Q: What does DFT-PBEsol give for Cs2TlIrCl6 in Fm-3m?
A: The cell volume V is 1180 Å³ and the number of atoms in the cell is 40.